Simulation summary

[r2SCAN+U] MnPtPuO6 (C2/c): nearest neighbours (Mn–O) = 1.95 Å, nearest neighbours (Pt–O) = 2.00 Å, nearest neighbours (Pu–O) = 2.10 Å
[r2SCAN] Sr2(CN2)Cl2 (C2/m): highest polar longitudinal frequency = 2115 cm-1
[r2SCAN with spin–orbit coupling] Na2CuMnO4 (P2/m): magnetic anisotropy constant = 1.04 MJ/m³, magnetic anisotropy energy = 0.57 meV per magnetic atom
[r2SCAN] Sc3CoSi3 (C2/m): net magnetic moment = 0.00 μB per atom
[HSE06 with spin–orbit coupling] Ba2CuO2Cl (R-3m), electrons in the conduction band: Seebeck coefficient at 600 K (doping 1e+18 per cm³) = -713 μV/K, Seebeck coefficient at 600 K (doping 1e+19 per cm³) = -515 μV/K, Seebeck coefficient at 600 K (doping 1e+20 per cm³) = -318 μV/K, Seebeck coefficient at 600 K (doping 1e+21 per cm³) = -130 μV/K
[r2SCAN] Ag7PSe6 (P213): bulk modulus = 42 GPa
[r2SCAN] Sr2ScRuO6 (P-1): density = 5.48 g/cm³, energy above competing phases = -70 meV/atom, cohesive energy = 5.87 eV/atom
[r2SCAN+rVV10] C8H4B2S6 (P21/c): theoretical band gap = 2.43 eV
[r2SCAN] Ca2Pd4AuAs3 (P-4m2): width of hyperbolic range = 0.00 eV, mean interband ε2 from 800 to 2500 nm = 28
[r2SCAN] Ba3Sr4O7 (Immm): bulk modulus = 82 GPa
[r2SCAN with HSE06 band edges] BiGa2S4 (P4/nnc), Ga vacancy (V_Ga), defect at 4d (0.25, 0.75, 0), synthesis conditions under which it forms most readily (remark: further charges may be stable): formation energy with Fermi level at valence band top (charge +3) = 0.49 eV, formation energy with Fermi level at valence band top (charge +1) = 1.56 eV, formation energy with Fermi level at valence band top (charge -1) = 3.28 eV, formation energy with Fermi level at valence band top (charge -2) = 5.15 eV, formation energy with Fermi level at valence band top (charge -3) = 6.32 eV
[r2SCAN] Ba2SmBiO6 (R-3): electron mass (in the ab plane) = 0.48 m_e, electron mass (along c) = 0.50 m_e
[r2SCAN+rVV10 with HSE06 band edges] monolayer HfSe2 on TiSe2 (remark: this method failed a lab check: a barrier's change between two contacts, against spectra): electron barrier = 0.671 eV, hole barrier = 0.465 eV
[r2SCAN] Pt4Zn4Ga3 (Immm): nearest neighbours (Pt–Ga) = 2.55 Å, nearest neighbours (Pt–Zn) = 2.60 Å
[r2SCAN] SnSi6C (Pm), ε_biax = -2.25% in the (100) plane, all other strains zero: energy relative to the unstrained cell = 15.31 meV/atom, mean in-plane stress, positive in tension = -6.126 GPa
[r2SCAN+rVV10 and r2SCAN] alpha-V2O5: electron Frohlich coupling = 2.79, electron polaron binding = 254 meV, hole Frohlich coupling = 3.10, hole polaron binding = 292 meV, mean longitudinal polar phonon = 88 meV